First-principles data

an orthorhombic BaYAgSe2S(001) slab (space group Cmcm) (terminated by a half-occupied layer of BaAgS, with Se beneath, from the bulk band edges) was studied in r2SCAN+rVV10, where its surface electron affinity equals 2.82 eV.
orthorhombic K2GaI3 (space group Immm) was studied in r2SCAN+rVV10, where its number of 3p electrons per potassium atom in filled states equals 6.0, its occupied K 3p band centre relative to the VBM equals -13.17 eV, its number of 4s electrons per gallium atom in filled states equals 2.0, its occupied Ga 4s band centre relative to the VBM equals -3.34 eV, its number of 4p electrons per gallium atom in filled states equals 1.0 and its number of 5p electrons per iodine atom in filled states equals 5.5.